Computed values

When Sn<sub>2</sub>HgSeTe<sub>2</sub> (Imm2) is calculated with PET-MAD-S 1.6 (machine-learned potential), the volume of the conventional unit cell is 354.6 Å³ and the number of atoms in the cell is 12. We ran PET-OMAD-S+D3(BJ) (machine-learned potential) on anatase-type ZrO<sub>2</sub> and found that its volume of the conventional unit cell (12 atoms) is 167.8 Å³. We ran HSEsol+SOC on Ti3N4 (Pnma) and found that its volume of the conventional unit cell (Z = 4) is 269.5 Å³. When TiGeO2 (Pmmn) is calculated with r2SCAN+U, the volume of the conventional unit cell is 109.1 Å³ and the number of formula units Z is 2. We ran PET-MAD-S 1.6 (machine-learned potential) on InTe (Fm-3m) and found that its volume of the conventional unit cell is 242.5 Å³ and its number of formula units Z is 4. When Fr2NaPbF6 (Fm-3m) is calculated with r²SCAN, the volume of the conventional unit cell is 782.0 Å³, the number of formula units Z is 4 and the volume per atom is 19.55 Å³. We ran MACE-MPA-0 (machine-learned potential) on Hf<sub>2</sub>ZnHgO<sub>6</sub> (R3) and found that its volume of the conventional unit cell (hexagonal axes) is 389.9 Å³ and its number of formula units Z is 3. When Rb2SrCdP2 (P-4m2) is calculated with vdW-DF3-opt2, the volume of the conventional unit cell is 185.0 Å³ and the number of formula units Z is 1. We ran MACE-MPA-0 (machine-learned potential) on SnGeO4 (F-43m) and found that its volume of the conventional unit cell is 613.1 Å³ and its number of formula units Z is 4. We ran GFN1-xTB (tight binding) on Ga<sub>2</sub>PAs (R3m) and found that its volume of the conventional unit cell (hexagonal axes) is 556.7 Å³ and its number of formula units Z is 6. When Li<sub>3</sub>Ga (Fm-3m) is calculated with r²SCAN, the volume of the conventional unit cell is 254.5 Å³ and the number of formula units Z is 4. We ran r²SCAN on CaAu3Ta9Nb2O30 (R3) and found that its volume of the conventional unit cell (hexagonal axes) is 1671 Å³ and its number of formula units Z is 3. We ran HSE06 on Fr<sub>3</sub>Sb (I4/mmm) and found that its volume of the conventional unit cell (Z = 2) is 424.7 Å³ and its volume per atom is 53.08 Å³. We ran PBEsol on TiVO<sub>4</sub> (I-4m2) and found that its volume of the conventional unit cell is 132.3 Å³, its number of formula units Z is 2 and its volume per atom is 11.03 Å³. When tetragonal PbTiO<sub>3</sub> (P4mm) is calculated with PBE (remark: doubtful: it relaxed to a cell whose proportions differ from the given one's by over 8%), the volume of the conventional unit cell is 70.30 Å³ and the number of formula units Z is 1. We ran r2SCAN+D3(BJ) on HfZrIr<sub>4</sub> (F-43m) and found that its volume of the conventional unit cell is 395.9 Å³ and its number of formula units Z is 4.